Computed values

Q: What does DFT (r2SCAN) give for CaZnGa$_{3}$ [I4mm]?
A: The width of the hyperbolic frequency range is 0.23 eV and the average interband contribution to Im(ε) in the 800–2500 nm range is 17.